orthorhombic NbW₃ (Cmmm, #65) by MACE-MPA-0 (machine-learned potential) -> volume of the conventional unit cell 132.2 Å³, number of formula units Z 2
triclinic C₈H₉ClN₂O₃ (P-1, #2) by r2SCAN+D4 -> unit-cell volume 469.3 Å³, number of atoms in the cell 46
tetragonal Ni₂IrRuSi₈ (P4/mmm, #123) by PET-OMat-S (machine-learned potential) -> unit cell volume (Z = 1) 172.3 Å³
tetragonal SnAg₂LaGe (I4mm, #107) by DFT-r2SCAN -> volume of the unit cell (10 atoms) 227.9 Å³, volume per atom 22.79 Å³
rhombohedral Bi₄TeSe₂ (R-3m, #166) by r2SCAN+D4 -> conventional cell volume (hexagonal axes) 676.6 Å³, number of formula units Z 3, volume per atom 32.22 Å³
orthorhombic ordered Ga₀.₅Al₀.₅BAs₂ (Amm2, #38) by DFT-PBEsol -> volume of the unit cell 287.0 Å³, number of atoms in the cell 16
monoclinic C₆H₄BCl₃N₂Se (C2/m, #12) by HSE06+D3(BJ) -> unit-cell volume (68 atoms) 967.5 Å³
monoclinic SnTi₂Ca₂O₈ (C2/m, #12) by SevenNet-0 (machine-learned potential) -> unit cell volume (Z = 2) 344.3 Å³, volume per atom 13.24 Å³